Computed values

Q: What does r²SCAN+rVV10 give for the 237Np Mössbauer resonance in K₂CaNpSe₄ [P2/m]?
A: The Np Mössbauer isomer shift with respect to NpAl₂ is 0.00 mm/s.

Q: What does r2SCAN give for the 237Np Mössbauer resonance in C15 NpIr₂?
A: The Np Mössbauer isomer shift with respect to NpAl₂ is -4 mm/s and the neptunium nuclear quadrupole coupling e²Qq is 0.00 mm/s.

Task: estimate the r²SCAN+rVV10 result for the 237Np Mössbauer spectrum of Rb3NpSn2Te6 [C2/m].
Answer: Np Mössbauer isomer shift with respect to NpAl₂ 3 mm/s